Simulation summary

Formula & Space group & Functional & Result \\
\hline
TaNbO5 & Pmn21 & PBE+D3 & unit cell volume (14 atoms) 196.6 Å³; volume per atom 14.04 Å³ \\
WO3 & Pm-3m & DFT-PBE & unit cell volume (4 atoms) 56.43 Å³ \\
orthorhombic ordered Cd0.5Mg0.5Se & Pmmn & r2SCAN+rVV10 & unit cell volume 213.5 Å³; number of atoms in the cell 8 \\
orthorhombic carbon ditelluride (CTe2) & Pbcn & PET-MAD-S 1.6+D3(BJ) (machine-learned potential) & unit cell volume (Z = 4) 398.7 Å³; volume per atom 33.22 Å³ \\
triclinic Li2MgCrF6 & P1 & r2SCAN+U & unit cell volume (10 atoms) 105.8 Å³ \\
SnGeBi4Te8 & C2/m & MACE-MPA-0 (machine-learned potential) & unit cell volume 921.1 Å³; number of formula units Z 2 \\
monoclinic Cu3AgZn & C2/c & DFT-PBEsol & unit cell volume (Z = 4) 256.9 Å³; volume per atom 12.84 Å³ \\
trigonal Cd2SSe & P3m1 & DFT (r2SCAN) & unit cell volume 108.6 Å³; number of formula units Z 1 \\
orthorhombic Ca2Pd2Cd & Immm & DFT (r2SCAN) & unit cell volume 226.4 Å³; number of atoms in the cell 10; volume per atom 22.64 Å³ \\
GaAl3P4 & Cc & DFT (r2SCAN) & unit cell volume 653.8 Å³; number of formula units Z 4; volume per atom 20.43 Å³ \\
tetragonal Ba2Mg4Ni2ZnCd & P4mm & HSEsol & unit cell volume 479.3 Å³; number of formula units Z 2 \\
monoclinic ordered PbS0.5Se0.25Te0.25 & C2/m & DFT (r2SCAN) & unit cell volume (16 atoms) 468.1 Å³; volume per atom 29.25 Å³ \\